Simulation summary

In3AlP2As2 (C2)
functional: DFT-PBEsol
lowest optical-branch frequency at the BZ center (negative for an imaginary mode): 60.69 cm⁻¹